formula & method & remark & valence offset (film less substrate) [eV] & conduction offset (film less substrate) [eV] \\
\hline
XeF₄(102̄)/MoO₃(100) junction & r²SCAN+rVV10 with HSE06 band edges & - & -0.327 & 1.12 \\
tetragonal GeO₂(110)/cubic HfO₂(110) junction & r²SCAN+rVV10 with HSE06 band edges & - & 0.17 & -1.51 \\
P-4m2 HgCdTe2(001) [zincblende (100)] on I-42d AgInTe2(001) & r²SCAN+rVV10 with dielectric-dependent hybrid r²SCAN band edges & not checked against measurements & -0.13 & -0.56 \\
rhombohedral Al₂O₃(011̄2)/HfO₂(001) [Pbca] junction & r²SCAN+rVV10 with HSE06 band edges & - & -0.28 & 1.90 \\
CuBr(110)/InGaAs₂(112) [zincblende (110)] junction & r²SCAN+rVV10 with dielectric-dependent hybrid r²SCAN band edges & not checked against measurements & -0.79 & 1.30 \\
SnF₃(110)/Te(101̄0) junction & r²SCAN+rVV10 with HSE06 band edges & - & -2.79 & 0.77 \\
SiO₂(100) [P4₁2₁2]/rhombohedral BaTiO₃(112̄0) junction & r²SCAN+rVV10 with HSE06 band edges & - & -1.58 & 2.31 \\
ZnTe(110)/Al₅C₃N(0001) junction & r²SCAN+rVV10 with HSE06 band edges & - & 0.13 & -0.14 \\
Bi₂Te₂Se(0001)/hexagonal CdS(112̄0) junction, fit 3 & r²SCAN+rVV10 with HSE06 band edges & - & 1.06 & -0.837 \\
SrTiO₃(110)/La₂Hf₂O₇(110) junction & r²SCAN+rVV10 with HSE06 band edges & - & -0.0364 & -2.61 \\
ZnSiAs₂(100)/CaZrO₃(010) junction & r²SCAN+rVV10 with HSE06 band edges & - & 3.26 & -0.68 \\
Fm-3m NaCl(100) on P-4m2 AlInP2(001) [zincblende (100)] & r²SCAN+rVV10 with HSE06 band edges & - & -3.61 & 0.89 \\
F-43m AlP(110) on Pnma SrSnO3(010) & r²SCAN+rVV10 with HSE06 band edges & - & 2.29 & 0.98 \\
Ca₄Bi₂O(001)/AgInTe₂(001) junction & r²SCAN+rVV10 with HSE06 band edges & - & 1.15 & 1.28 \\
Cu₂SiS₃(010)/Lu₂WO₆(001) junction & r²SCAN+rVV10 with HSE06 band edges & - & 2.95 & 0.71 \\
HfSe₃(001)/KTaO₃(100) junction & r²SCAN+rVV10 with HSE06 band edges & - & 0.23 & -2.37 \\